Within r2SCAN meta-GGA, Mg4Pd5Sn4 (R3m) is found to have a VLT (10 nm film) of 66 %, a spectral width of the hyperbolic regime of 0.00 eV and an average interband ε₂ between 800 and 2500 nm of 30.